1. Zr₂N (P4₂/mnm): r2SCAN interband ε_2 averaged over 800–2500 nm 23
2. SrNiIrB₂ (I4̄m2): r2SCAN interband ε_2 averaged over 800–2500 nm 20
3. BaCu₃P₃ (Pm3̄n): r2SCAN interband ε_2 averaged over 800–2500 nm 32
4. Ta4ZnB (P4/mcc): r2SCAN interband ε_2 averaged over 800–2500 nm 36
5. NdCu₉Al₂ (I4₁/amd): r2SCAN interband ε_2 averaged over 800–2500 nm 53
6. CaMg₈Cu₄ (I4/mmm): r2SCAN interband ε_2 averaged over 800–2500 nm 46
7. LaHfNi4Al2 (P-6m2): r2SCAN interband ε_2 averaged over 800–2500 nm 31
8. Zr2ZnAs (P21/m): r2SCAN interband ε_2 averaged over 800–2500 nm 23
9. Pd₂AgAu₃ (Fddd): r2SCAN interband ε_2 averaged over 800–2500 nm 19
10. V3Ru5 (Pbam): r2SCAN interband ε_2 averaged over 800–2500 nm 52
11. IrPd₃Ge₂ (Ibam): r2SCAN interband ε_2 averaged over 800–2500 nm 15
12. Ac₄IrBr₅ (Immm): r2SCAN+rVV10 interband ε_2 averaged over 800–2500 nm 6.1
13. LaAl₂Ge₂ (I4/mmm): r2SCAN interband ε_2 averaged over 800–2500 nm 27
14. Ag₂AuSnTe₄ (I4̄2m): r2SCAN+rVV10 interband ε_2 averaged over 800–2500 nm 8.7
15. RuZnSi4 (I4/mcm): r2SCAN interband ε_2 averaged over 800–2500 nm 10
16. ZrSnS2 (P63/mmc): r2SCAN interband ε_2 averaged over 800–2500 nm 12
17. Y₂Ir₄CuP₃ (P4̄m2): r2SCAN interband ε_2 averaged over 800–2500 nm 23
18. NdGa2 (P6/mmm): r2SCAN interband ε_2 averaged over 800–2500 nm 12
19. CaSc₅Zn₆ (Immm): r2SCAN interband ε_2 averaged over 800–2500 nm 17
20. Sc₈Co₂Ru (C2/m): r2SCAN interband ε_2 averaged over 800–2500 nm 26
21. Nb3GeB (Cmcm): r2SCAN interband ε_2 averaged over 800–2500 nm 40
22. Sc₃Rh₄P₄ (Immm): r2SCAN interband ε_2 averaged over 800–2500 nm 21
23. Zr₂NbZn₆ (P6/mmm): r2SCAN interband ε_2 averaged over 800–2500 nm 26
24. Rh2PdIn4 (I4/mmm): r2SCAN interband ε_2 averaged over 800–2500 nm 19